At the r²SCAN+rVV10 level, Tl2CuCdBr6 [I4/m] shows an electron mass m* in the basal (ab) plane of 2.6 m0 and a conduction-band effective mass along c of 7.4 m0.

According to DFT-r2SCAN, Mg2NF [R-3m] has an electron mass m* in the basal (ab) plane of 0.39 m0 and a conduction-band effective mass along c of 0.26 m0.

According to r²SCAN+U, Ra4CaU3O12 [C2/m] has an electron effective mass along a of 2.8 m0, an electron effective mass perpendicular to the ab plane of 29 m0 and an effective electron mass in the b direction of 29 m0.

At the r²SCAN+U+rVV10 level, CuFe2Cl8 [C2/m] shows a conduction-band effective mass along c of 12 m0 and an effective electron mass in the b direction of 26 m0.

According to r²SCAN+rVV10, Ba2AgGaS4 [P21/c] has an electron effective mass m_e* at 3° from a of 0.36 m0, an effective electron mass at 3° to the ab-plane normal of 0.61 m0 and an effective electron mass in the b direction of 0.75 m0.

At the DFT-r2SCAN level, ScCrN2 [R-3m] shows an electron mass m* in the basal (ab) plane of 2.5 m0 and a conduction-band effective mass along c of 1.8 m0.

At the r²SCAN+rVV10 level, CuSO3 [C2/m] shows an effective electron mass in the b direction of 3.8 m0, an electron effective mass along [101] of 5.9 m0 and an electron effective mass along a direction 4° from [10−1] of 20 m0.

According to r²SCAN+U+rVV10, Cs3Rb3VBr8 [R-3m] has an electron mass m* in the basal (ab) plane of 0.48 m0 and a conduction-band effective mass along c of 0.49 m0.